{"compound": "orthorhombic Pd8Sr2P", "space_group": "Amm2, no. 38", "method": "r2SCAN", "volume [Å³ per atom]": 19}